Computed values

| formula | functional | remark | E [GPa] | mean nearest-neighbour bond distance [Å] | formation energy per atom [eV/atom] | hydrostatic pressure [GPa] |
|---|---|---|---|---|---|---|
| amorphous C72Si28 at 2.006 g/cm³ | r2SCAN+rVV10 | a learned potential made the glass | 141.041 | 1.739 | 0.569 | -4.101 |